DFT results

Crystal	Space group	Theory	Remark	Magnetic moment [μB per formula unit]
Hg₃TaW₂S₆	Amm2	r²SCAN+rVV10	the magnetic order is undecided	0.44
Al₇C	P321	r²SCAN	-	0.00
GdNiRhSi₂	I-4m2	r²SCAN+rVV10	-	7.93
TlSH	Cmcm	r²SCANh	-	0.00
La₂CoIn₈	P4/mmm	r²SCAN	-	0.00
SrMnC2O6	R-3m	PBE+U	-	0.00
MgBe₄Te₅	I-4m2	r²SCAN+rVV10	-	0.00
Nd2NI3	P-1	vdW-DF-cx	4f moments left out	0.00
perovskite SrVO₃	-	PBEsol	the magnetic order is undecided	0.19
KC3O4N3	P21/m	r²SCAN	-	0.00
YHf₂Zr₆Al₃	P4mm	r²SCAN	-	0.00
Mn₃FeNi₆	P4/mmm	r²SCAN	the magnetic order is undecided	18.79
GaCr4Te8	F-43m	r²SCAN	-	11.19
α-beryllium sulphate	-	r²SCAN+rVV10	-	0.00
Li₂BaSnTe₄	I-42m	r²SCAN+rVV10	-	0.00
Ca₂CrSbO₆	P2₁/m	r²SCAN+U	-	0.00
tetradymite-type Bi₂TeSe₂	-	HSE06+D3	-	0.00
potassium lanthanum sulfide	P6₃/mmc	r²SCAN+rVV10	-	0.00
Pd₂PbSn₃	R3m	PBEsol	-	0.00
BaAuInO₄	P2/c	r²SCAN	-	0.00
SrInMnO4	I4mm	rSCAN	not the ground state	3.90
Na₂₃Nb₈O₃₂	P1	r²SCAN	the magnetic order is undecided	1.00
Ba₃AgSn₃	C2/m	r²SCAN+rVV10	-	0.00
SnSi₂₃	Pm-3n	r²SCAN	-	0.00
La₂CoTiO₆	C2/m	r²SCAN+U	-	0.00
Zr₄Ga₂S	C2/m	r²SCAN	-	0.00
Pd₂Fe₃	I4/mmm	r²SCAN	-	9.26
YOsB2	Pnma	r²SCAN	-	0.00
Be₃Al₂Si₅C₈	P3m1	LDA	-	0.00
NbCoNiAl	F-43m	PBEsol+SOC	other calculations of this phase find no net moment	0.72
Ta₉Fe₂₁Al₁₀	P4/m	r²SCAN	the magnetic order is undecided	3.00
thorium brannerite (ThTi₂O₆)	-	HSE06	-	0.00